Computed values

r2SCAN meta-GGA predicts that HfZr2N in R-3m has a stiffness coefficient c11 of 299 GPa, a stiffness coefficient c12 of 74.3 GPa, a stiffness coefficient c13 of 63.3 GPa, a stiffness coefficient c33 of 281 GPa, a stiffness coefficient c44 of 51.0 GPa and a stiffness coefficient c14 of 35.0 GPa.
r2SCAN+rVV10 gives Li2Mg[B6O7(OH)6]2·2H2O in No. 2 a stiffness coefficient c45 of -4.9 GPa, a stiffness coefficient c46 of -2.0 GPa and a stiffness coefficient c56 of -0.7 GPa.
r2SCAN meta-GGA gives NbFeNiRu in No. 47 a stiffness coefficient c44 of 120 GPa, a stiffness coefficient c55 of 127 GPa and a stiffness coefficient c66 of 132 GPa.
r2SCAN+rVV10 gives La3RuTe in Pnma a stiffness coefficient c11 of 61.4 GPa, a stiffness coefficient c12 of 42.3 GPa, a stiffness coefficient c13 of 19.8 GPa, a stiffness coefficient c22 of 67.8 GPa, a stiffness coefficient c23 of 27.1 GPa and a stiffness coefficient c33 of 74.9 GPa.
r2SCAN meta-GGA gives Fr2HgF4 in No. 139 a stiffness coefficient c11 of 52.2 GPa, a stiffness coefficient c12 of 16.2 GPa, a stiffness coefficient c13 of 24.0 GPa, a stiffness coefficient c33 of 57.4 GPa, a stiffness coefficient c44 of 6.7 GPa and a stiffness coefficient c66 of 11.0 GPa.
r2SCAN+rVV10 predicts that Ag2BiSbTe4 in No. 10 has a stiffness coefficient c11 of 77.9 GPa, a stiffness coefficient c12 of 39.4 GPa, a stiffness coefficient c13 of 45.3 GPa, a stiffness coefficient c22 of 86.9 GPa, a stiffness coefficient c23 of 45.4 GPa and a stiffness coefficient c33 of 78.8 GPa.
r2SCAN meta-GGA predicts that LaIrIn5 in No. 123 has a stiffness coefficient c11 of 145 GPa, a stiffness coefficient c12 of 39.7 GPa, a stiffness coefficient c13 of 49.0 GPa, a stiffness coefficient c33 of 131 GPa, a stiffness coefficient c44 of 40.9 GPa and a stiffness coefficient c66 of 39.6 GPa.
r2SCAN meta-GGA gives Sc3GeN in No. 127 a stiffness coefficient c11 of 224 GPa, a stiffness coefficient c12 of 69.0 GPa, a stiffness coefficient c13 of 74.6 GPa, a stiffness coefficient c33 of 203 GPa, a stiffness coefficient c44 of 70.9 GPa and a stiffness coefficient c66 of 80.6 GPa.
r2SCAN meta-GGA predicts that CaMg4Au in No. 51 has a stiffness coefficient c44 of 34.9 GPa, a stiffness coefficient c55 of 23.9 GPa and a stiffness coefficient c66 of 42.4 GPa.
r2SCAN+rVV10 predicts that GaSe2 in P-1 has a stiffness coefficient c44 of 17.1 GPa, a stiffness coefficient c55 of 7.8 GPa, a stiffness coefficient c66 of 18.6 GPa, a stiffness coefficient c14 of -3.3 GPa, a stiffness coefficient c15 of 0.3 GPa and a stiffness coefficient c16 of 0.3 GPa.
r2SCAN meta-GGA predicts that Al(SO4)F in No. 15 has a stiffness coefficient c11 of 122 GPa, a stiffness coefficient c12 of 82.6 GPa, a stiffness coefficient c13 of 49.7 GPa, a stiffness coefficient c22 of 157 GPa, a stiffness coefficient c23 of 46.4 GPa and a stiffness coefficient c33 of 205 GPa.
r2SCAN+rVV10 gives C15H10BF2NO in No. 2 a stiffness coefficient c45 of -1.3 GPa, a stiffness coefficient c46 of -2.3 GPa and a stiffness coefficient c56 of 1.7 GPa.
r2SCAN meta-GGA gives SrCa2MgF8 in No. 10 a stiffness coefficient c46 of 4.1 GPa.
r2SCAN meta-GGA gives Zr6Ni7Al16 in No. 225 a stiffness coefficient c11 of 253 GPa, a stiffness coefficient c12 of 85.9 GPa and a stiffness coefficient c44 of 114 GPa.
r2SCAN meta-GGA gives CaIr2B2 in No. 70 a stiffness coefficient c11 of 214 GPa, a stiffness coefficient c12 of 151 GPa, a stiffness coefficient c13 of 183 GPa, a stiffness coefficient c22 of 319 GPa, a stiffness coefficient c23 of 113 GPa and a stiffness coefficient c33 of 266 GPa.
r2SCAN+rVV10 gives Ba8PtN2 in No. 12 a stiffness coefficient c46 of 1.4 GPa.